DFT results

crystal  theory  remark  result
HfSiS–monolayer hafnium disulfide interface  r2SCAN+rVV10  -  unrelaxed work of separation 0.264 J/m²; spacing 3.266 Å; work function of the contact 4.734 eV; change of vacuum level on adding the sheet 0.415 eV
titanium(11$\bar{2}$0)–monolayer WSi$_2$N$_4$ interface  r2SCAN+rVV10  -  unrelaxed work of separation 0.717 J/m²; spacing 2.41 Å; work function of the contact 3.33 eV; change of vacuum level on adding the sheet -0.355 eV
gold(100)–monolayer palladium diselenide interface  r2SCAN+rVV10  -  unrelaxed work of separation 0.983 J/m²; spacing 2.444 Å; work function of the contact 5.166 eV; change of vacuum level on adding the sheet -0.589 eV
gold(111)–monolayer platinum ditelluride interface  r2SCAN+rVV10  -  unrelaxed work of separation 0.965 J/m²; spacing 2.666 Å; work function of the contact 5.201 eV; change of vacuum level on adding the sheet -0.665 eV
monolayer GaTe on In(001)  r2SCAN+rVV10  -  unrelaxed work of separation 0.308 J/m²; spacing 3.46 Å; work function of the contact 4.04 eV; change of vacuum level on adding the sheet -0.0466 eV
silver(111)–monolayer platinum diselenide interface  r2SCAN+rVV10  -  unrelaxed work of separation 0.886 J/m²; spacing 2.56 Å; work function of the contact 4.41 eV
palladium(111)–monolayer α-In$_2$Se$_3$ (octahedral indium down) interface  r2SCAN+rVV10  the sheet didn't stay whole  unrelaxed work of separation 1.642 J/m²; spacing 2.197 Å; work function of the contact 5.389 eV; change of vacuum level on adding the sheet -1.293 eV
cobalt disilicide (110)–monolayer gallium(II) sulfide interface  r2SCAN+rVV10  -  unrelaxed work of separation 0.478 J/m²; spacing 2.658 Å; work function of the contact 5.060 eV; change of vacuum level on adding the sheet -0.821 eV